r2SCAN+U predicts that Lu₂NiO₅ (Pnma, orthorhombic) has a volume of the conventional unit cell (Z = 4) of 374.1 Å³. r2SCAN gives LaNiSi (I4₁md, tetragonal) a volume of the unit cell (Z = 4) of 244.9 Å³. r2SCAN gives α-sodium aluminum dioxide a volume of the unit cell (hexagonal axes, Z = 3) of 112.7 Å³ and a volume per atom of 9.390 Å³. PET-OMat-S (machine-learned potential) gives LiMg₂Tl (Fm-3m, cubic) a unit cell volume of 340.9 Å³ and a number of atoms in the cell of 16.